Computed values

Compound  Space group  Theory  Remark  Result
monoclinic NiWO4  P2/c, #13  Boltzmann equation in the hybrid HSE06  without scattering by spins  anisotropy factor κ_lat(max)/κ_lat(min) at room temperature from the BTE with the HSE06 hybrid functional 1.85; LTC in the most thermally resistive direction at room temperature from the phonon Boltzmann equation at the HSE06 level 5.68 W/(m K); HSE06-BTE ⟨κl⟩ at room temperature 7.77 W/(m K)
BaGd2O4  Pnma  Boltzmann equation in the hybrid HSE06  without scattering by spins  anisotropy factor κ_lat(max)/κ_lat(min) at room temperature from the BTE with the HSE06 hybrid functional 2.53; lowest principal lattice thermal conductivity κ_lat at room temperature with the HSE06 hybrid functional 2.56 W/(m K); HSE06-BTE ⟨κl⟩ at room temperature 4.00 W/(m K)